DFT results

At the r²SCAN+rVV10 level, tetragonal InNaGeSe4 (#82) shows an effective mass of electrons in the (001) plane of 0.26 m_e and a c-axis electron effective mass of 0.34 m_e.

At the HSE06+SOC level, rhombohedral Pt2CsSe3 (#166) shows a S_undoped(900 K) of -644 μV/K.

At the r²SCAN with HSE06 band edges level, titanium on the magnesium site in hexagonal Ti3Mg2O8 (#186) (2b site at fractional coordinates 1/3, 2/3, 0.39, optimal growth conditions for forming this defect) (remark: further charges may be stable) shows a defect formation energy ΔHD,q (q = +2, EF = EV) of -8.15 eV.

According to r²SCAN+SOC, valence-band holes in tetragonal BaP2F12 (#115) (remark: The holes are so heavy that they may hop rather than move in bands, which the calculation assumes) has a 900 K Seebeck coefficient when doped to 1e+18 carriers per cubic centimeter of 879 μV/K, a 900 K Seebeck coefficient when doped to 1e+19 carriers per cubic centimeter of 681 μV/K, a 900 K Seebeck coefficient when doped to 1e+20 carriers per cubic centimeter of 482 μV/K and a 900 K Seebeck coefficient when doped to 1e+21 carriers per cubic centimeter of 283 μV/K.

According to r²SCAN+U, monoclinic FeAsO4 (for T = 300 K) has a frequency at 50% cumulative lattice thermal conductivity of 58 cm-1 and a frequency at 90% cumulative lattice thermal conductivity of 176 cm-1.

According to GFN1-xTB (tight binding), TiNbV2N4 (P4/mmm) (-2% biaxial strain in the (110) plane) has a strain energy of 3.644 meV per atom and an avg. in-plane stress (+ = tension) of -5.289 GPa.

At the r²SCAN+rVV10 level, fcc Cu(100) deposited on tetragonal CaHCl(001) (remark: this method failed a lab check: work of separation) shows an interfacial work of separation of 0.385 J/m2.

According to r²SCAN+U, orthorhombic CrCm2SbO7 (#74) has a 3d orbital population per Cr atom (occupied states) of 4.0, an occupied Cr 3d band center relative to the valence band maximum of -2.53 eV, a Cm 6d electron count per atom (filled states) of 1.1, a center of gravity of occupied Cm 6d states relative to the valence band edge Ev of -4.43 eV, a Cm 5f electron count per atom (filled states) of 7.1 and a center of gravity of occupied Cm 5f states relative to the valence band edge Ev of -1.89 eV.

According to DFT-r2SCAN, tetragonal In4NiMg (#140) has a 3d orbital population per Ni atom (occupied states) of 8.9, a mean energy of the filled nickel 3d states measured from the Fermi level of -1.73 eV, a 5s orbital population per In atom (occupied states) of 1.2, a mean energy of the filled indium 5s states measured from the Fermi level of -5.23 eV, a 5p orbital population per In atom (occupied states) of 2.2 and a mean energy of the filled indium 5p states measured from the Fermi level of -3.26 eV.

At the DFT-r2SCAN level, orthorhombic Au2PtNb2 (#71) shows a first-neighbor distance r(Nb–Nb) of 2.76 angstrom and a shortest Pt–Au bond length of 2.85 angstrom.

At the DFT-r2SCAN level, LaMgSi (I4/mmm) shows a La 5d PDOS at EF (states/eV/La atom) of 0.77, a La 4f PDOS at EF (states/eV/La atom) of 0.046 and a Si 3p PDOS at EF (states/eV/Si atom) of 0.25.

According to DFT-PBEsol, kagome Sn2Fe3 (#166) has a ρ (I ∥ a) at 300 K of 55 μΩ-cm and a ρc(300 K) of 46 μΩ-cm.

At the r²SCAN with HSE06 band edges level, an oxygen vacancy in monoclinic Al2SrGeO6 (#15) (Wyck. 8f, x/a = 0.14, y/b = 0.21, z/c = 0.7) (remark: further charges may be stable) shows a transition level (2+/0) above Ev of 2.96 eV and a transition level (2+/0) below Ec of 2.65 eV.

According to r²SCAN+U, La2NiAlO6 (C2/m) has an electron effective mass along [010] of 1.4 m_e, a me* at 12° from a of 1.5 m_e and an effective electron mass at 12° to the ab-plane normal of 2.5 m_e.

According to DFT-HSE06, the O 1s core level of HgO (P3221) has a binding energy EB (E_VBM = 0) of 526.98 eV.

At the DFT-r2SCAN level, V4MnIr5 (P4/mmm) shows a principal EFG component Vzz at the Mn site of -0.69 ×10²¹ V/m², a Mn-site field-gradient asymmetry parameter of 0.00, a magnitude of CQ(Mn) of 5.54 MHz and a Mn NQR frequency ν_NQR (highest line) of 1.66 MHz.